Crystal	Functional	Lattice thermal conductivity estimated with the Slack equation at 300 K [W/m-K]
zircon-type scandium orthovanadate	Slack's formula on r²SCAN's elastic constants	2.81